[DFT (r2SCAN)] Cu2 Mg1 O4 (I4₁/amd): magnetization M = 0.0 μ_B/atom
[DFT (r2SCAN)] YRhAgIn (F-43m): bare Drude plasma energy = 5.33 eV, energy of the lowest-lying plasmon = 12.02 eV, negative of the ratio of the real to the imaginary part of the permittivity at 633 nm = 0.33, solar absorptance αs (opaque) = 39 %, luminous transmittance T_lum for a 10 nm thin film = 39 %, mean interband ε″ (800–2500 nm) = 31
[DFT-LDA] Cu1 Ir1 Mo6 (Pm3̄): near-Fermi-level density of states (DOS, window half-width ≈ 0.2 eV) = 1.079 states/eV per atom
[r2SCAN+U+rVV10] C₄H₁₄N₂O₁₀S₂V (P1̄): E_VBM − E_VBM(opposite spin) = 1.33 eV, opposite-spin conduction band edge above the CBM = 0.72 eV
[DFT (r2SCAN)] YPd15Sn4 (P4/mmm): imaginary part of the interband dielectric function at 3 eV = 13, imaginary part of the interband dielectric function at 5 eV = 6.8
[r2SCAN+rVV10] C6H12Cl4N2O2Sn (P-1): elastic constant C11 = 23.2 GPa, elastic constant C12 = 9.8 GPa, elastic constant C13 = 8.3 GPa, elastic constant C22 = 27.1 GPa, elastic constant C23 = 6.8 GPa, elastic constant C33 = 17.7 GPa
[r2SCAN+U] Mn1 O5 Se1 (C2/c): magnetization M = 0.0 μ_B/atom
[r2SCAN shifted to the HSE06 gap] Cu1 In1 O3 S1 Sr2 (P4/nmm): real part of the refractive index at 589 nm with the electric field perpendicular to c = 2.32, refractive index along the c axis at 589 nm = 2.26